First-principles data

- Ag1 Cl12 Mn5 (C2/m): r2SCAN+U+rVV10 shifted to the HSE06 gap refractive index at 589 nm (at 16° from c) 1.90, refractive index at 589 nm (at 25° from a) 1.99, refractive index at 589 nm (along b) 2.02
- Cs1 F2 H4 N1 (Pnma): r2SCAN shifted to the HSE06 gap refractive index at 589 nm (along a) 1.46, refractive index at 589 nm (along b) 1.47, refractive index at 589 nm (along c) 1.47
- Ca3FeN3 (Cmcm): r2SCAN shifted to the HSE06 gap refractive index at 589 nm (along a) 2.34, refractive index at 589 nm (along b) 2.41, refractive index at 589 nm (along c) 2.52
- C16H22STi (P-1): r2SCAN+rVV10 shifted to the HSE06 gap refractive index at 589 nm (at 11° from a) 1.78, refractive index at 589 nm (at 34° from b) 1.85, refractive index at 589 nm (at 26° from c) 1.98
- indium(III) telluride (In2Te3) (I41md): r2SCAN+rVV10 shifted to the HSE06 gap refractive index at 589 nm (across c) 3.12, refractive index at 589 nm (along c) 2.95
- Ca1 K2 Pa1 Se4 (P2/m): r2SCAN+rVV10 shifted to the HSE06 gap refractive index at 589 nm (at 35° from c) 2.13, refractive index at 589 nm (along b) 2.25, refractive index at 589 nm (at 17° from a) 2.28
- BaO (P63/mmc): r2SCAN+rVV10 shifted to the HSE06 gap refractive index at 589 nm (across c) 1.91, refractive index at 589 nm (along c) 1.84; vs experiment: BaO (Fm-3m): refractive index = 1.98 (at 589 nm, made by fusion); BaO (rock-salt, Fm-3m): refractive index = 1.98 (at 589 nm)
- InOF (P41212): r2SCAN shifted to the HSE06 gap refractive index at 589 nm (across c) 1.76, refractive index at 589 nm (along c) 1.83